Simulation summary

We ran r²SCAN on tetragonal AlMoP (space group I4mm, tetragonal) and found that its Al quadrupolar coupling magnitude is 8.35 MHz, its maximum aluminum nuclear quadrupole resonance (NQR) frequency is 2.51 MHz, its zz component of the P electric-field-gradient tensor in its principal axis system is 3.48 ×10²¹ V/m² and its η of the EFG at P is 0.00.

When monoclinic Ca2GePt6 (space group C2/m, monoclinic) is calculated with r²SCAN, the Ge quadrupolar coupling magnitude is 40.7 MHz and the maximum germanium nuclear quadrupole resonance (NQR) frequency is 6.76 MHz.

When NaLi2PS4 (space group I-42m) is calculated with r²SCAN, the Li quadrupolar coupling magnitude is 0.120 MHz, the maximum lithium nuclear quadrupole resonance (NQR) frequency is 0.060 MHz, the zz component of the P electric-field-gradient tensor in its principal axis system is 0.192 ×10²¹ V/m², the η of the EFG at P is 0.00, the zz component of the S electric-field-gradient tensor in its principal axis system is 19.6 ×10²¹ V/m² and the η of the EFG at S is 0.02.

We ran r2SCAN+rVV10 on hexagonal ordered BaAuAs0.5P0.5 (space group P-6m2, hexagonal) and found that its As quadrupolar coupling magnitude is 128 MHz, its maximum arsenic nuclear quadrupole resonance (NQR) frequency is 63.8 MHz, its zz component of the P electric-field-gradient tensor in its principal axis system is -8.31 ×10²¹ V/m² and its η of the EFG at P is 0.00.

When NaAuGeTe3 (space group P21/m) is calculated with r2SCAN+rVV10, the Ge quadrupolar coupling magnitude is 22.8 MHz and the maximum germanium nuclear quadrupole resonance (NQR) frequency is 3.70 MHz.

We ran r²SCAN on HfZr2Ir2PdAl3 (space group Amm2) and found that its Zr quadrupolar coupling magnitude is 30.0 MHz, its maximum zirconium nuclear quadrupole resonance (NQR) frequency is 8.92 MHz, its zz component of the Pd electric-field-gradient tensor in its principal axis system is 8.05 ×10²¹ V/m², its η of the EFG at Pd is 0.10, its Pd quadrupolar coupling magnitude is 129 MHz and its maximum palladium nuclear quadrupole resonance (NQR) frequency is 38.5 MHz.

When double perovskite O6SbSr2Tm is calculated with r²SCAN, the Sb quadrupolar coupling magnitude is 9.38 MHz and the maximum antimony nuclear quadrupole resonance (NQR) frequency is 2.57 MHz.

We ran r²SCAN on rhombohedral CuMnSSe (space group R3m, rhombohedral) and found that its S quadrupolar coupling magnitude is 3.94 MHz and its maximum sulfur nuclear quadrupole resonance (NQR) frequency is 2.01 MHz.